{"formula": "Al2TeS2", "sg": "I41md", "xc": "r2SCAN+rVV10", "formation energy [eV/atom]": -1.02}
{"formula": "Na2BaHgF8", "sg": "P2/m", "xc": "DFT (r2SCAN)", "formation energy [eV/atom]": -2.44}